Y2MnTe7 in Cmmm by r²SCAN+rVV10, for the best-conducting or the mean polarisation (remark: above a zero of ε1 at 2.39 eV that is too damped to count) → lowest plasmon energy (best-conducting or mean polarization) 16.35 eV
CuZnSe2 in R3m by r²SCAN, for the best-conducting or the mean polarisation → lowest plasmon energy (best-conducting or mean polarization) 1.87 eV